Simulation summary

| compound | symmetry | system | method | result |
|---|---|---|---|---|
| Ba(110) on Nb2O5(111) (B-type pentoxide structure) | - | - | r2SCAN+rVV10 | spacing 0.56 Å |
| NaMnGeF5 | C2/c | - | r2SCAN+U | Neel temperature 6.1 K; mean field temperature 24 K; Curie Weiss temperature -24 K |
| Sr2P | R-3m | (10-11) slab, thickness t = 11.2 Å | optB88-vdW | work function 2.45 eV |
| Pd2SeTe3 | P21 | - | rVV10 | density 7.556 g/cm³; mean distance to the nearest neighbour 2.747 Å; lattice constant a 6.660 Å; lattice constant b 6.675 Å; lattice constant c 6.670 Å; β of the conventional cell 90.55 ° |
| β-silicon carbide | - | interstitial N atom | the study of a defect (r2SCAN, against HSE06's band edges) | defect's formation energy in mid-gap, under the growth that favours it 5.86 eV; interstitial's formation energy in mid-gap, from its element 4.06 eV |
| Ta2Ni2Be15 | R-3m | - | r²SCAN | magnetic moment 0.00 μB per atom |
| AgAlSTe | Cc | - | PBEsol | volume 24.9 Å³ per atom |
| Cs2BaCu3F12 | C2/m | - | r²SCAN | magnetic moment 0.00 μB per atom |